Calculated properties

[r²SCAN] AuPdYLa [F-43m, cubic]: optical absorption per unit volume of a small spherical particle in water between 400 and 700 nm = 23 μm²/μm³, optical absorption per unit volume of a small spherical particle in water between 700 and 1350 nm = 11 μm²/μm³